formula, symmetry, case, method, remark, result
orthorhombic ZnSrBaP2, No. 36, "(110) face, 8.2 Å thin film", vdW-DF3-opt2, -, surface ionization potential (IP) 3.15 eV
orthorhombic CuK2CsGe4, No. 62, (001) face, r2SCAN, -, surface ionization potential (IP) 1.53 eV
monoclinic Pt2CuS4, No. 10, "(010) face, terminated by Cu2S2 over Pt, from the bulk band edges", r2SCAN, -, surface ionization potential (IP) 5.82 eV
orthorhombic Mn2BaO4, No. 57, (100) face, r2SCAN+rVV10, -, surface ionization potential (IP) 2.30 eV
Zn2TiO4, P4322, "(001) surface, ending in half a plane of Zn over O, from the bulk band edges", r2SCAN, -, surface ionization potential (IP) 6.43 eV
KNdP4O12, P21, (100) surface, r2SCAN, 4f levels left out, surface ionization potential (IP) 6.22 eV
tetragonal AlCu2BSe4, No. 82, "(101) face, terminated by Cu over Se, from the bulk band edges", r2SCAN, -, surface ionization potential (IP) 5.07 eV
orthorhombic Au2SrSiTe4, No. 23, "(010) face, terminated by AuTe2 over SrSi, from the bulk band edges", HSE06, -, surface ionization potential (IP) 4.86 eV
monoclinic Ge4Te3S, No. 13, "(010) face, terminated by Te over Ge2S, from the bulk band edges", r2SCAN+rVV10, -, surface ionization potential (IP) 4.64 eV
trigonal OsCrKO6, No. 149, "(11-20) face, 5.1 Å thin film", LDA, not the ground state, surface ionization potential (IP) 5.74 eV
SnCsS3, -, "thin (110)-oriented layer, ≈7 Å thick, S → Te substitution at the outermost S sites", r2SCAN, -, ionization potential (IP) 5.13 eV
rhombohedral Zn2Cd2S3Se, No. 160, "(11-20) face, 8.0 Å thin film", HSE06, -, surface ionization potential (IP) 6.54 eV